Calculated properties

Crystal & Space group & Functional & Remark & Result \\
\hline
ZrMoS4 & P-6m2 & rev-vdW-DF2 & - & unit cell volume (6 atoms) 119.3 Å³; volume per atom 19.88 Å³ \\
CuAl2CGe & P3m1 & PBE & doubtful & volume of the unit cell 75.32 Å³; number of formula units Z 1 \\
Au6InO8Cl & Fm-3m & r2SCAN & - & unit cell volume (Z = 4) 969.6 Å³ \\
K3NaW2O8 & P-3m1 & PBEsol & - & conventional cell volume 240.2 Å³; number of formula units Z 1 \\